PET-MAD-S 1.6+D3(BJ) (machine-learned potential) predicts that HfZr2S6 (space group P-31m) has a unit cell volume of 203.1 Å³, a number of atoms in the cell of 9 and a volume per atom of 22.57 Å³.